ZnIn<sub>2</sub>Te<sub>4</sub>(100) with an IrO<sub>2</sub>(110) overlayer by r²SCAN+rVV10 with HSE06 band edges (remark: this method failed a lab check: a barrier's change between two metals on one substrate) => barrier height Φ<sub>Bn</sub> 0.856 eV, barrier height Φ<sub>Bp</sub> 0.590 eV